Calculated properties

PET-MAD-S 1.6 (machine-learned potential) gives vacancy-ordered double perovskite Cl6Cs2Te a unit-cell volume of 1173 Å³ and a number of atoms in the cell of 36.
PET-OMAD-S (machine-learned potential) predicts that AgCu3Te4Ti (I222, #23) has a unit-cell volume (18 atoms) of 435.6 Å³.
MACE-MPA-0 (machine-learned potential) predicts that NbNi4 (I4/m, #87) has a unit-cell volume of 122.1 Å³ and a number of formula units Z of 2.
GGA-PBEsol gives Co6Ge6Zr (P6/mmm, #191) a unit-cell volume of 165.9 Å³ and a number of atoms in the cell of 13.
r2SCAN+U+rVV10 predicts that Cu2O3Pb (Pmmn, #59) has a unit-cell volume (12 atoms) of 169.4 Å³ and a volume per atom of 14.12 Å³.
GGA-PBEsol predicts that Ba2Br2MgS2 (I4/mmm, #139) has a unit-cell volume of 396.4 Å³ and a number of atoms in the cell of 14.
GGA-PBEsol gives Cu2Ge3 (P63/mmc, #194) a unit-cell volume (Z = 2) of 160.2 Å³.
r2SCAN+U gives Ba2Co2O5 (P21, #4) a unit-cell volume (Z = 2) of 275.2 Å³.
Stillinger-Weber (force field) gives Cd3Hg2S3Se2 (C2) a unit-cell volume (20 atoms) of 521.3 Å³.
SevenNet-l3i5 (machine-learned potential) gives MgSSeTe2Zn3 (C2, #5) a unit-cell volume of 848.3 Å³ and a number of formula units Z of 4.
r²SCAN predicts that Ca2N2S (C2/c, #15) has a unit-cell volume (Z = 4) of 347.2 Å³.
GGA-PBE predicts that rocksalt HRb has a unit-cell volume (Z = 4) of 221.4 Å³.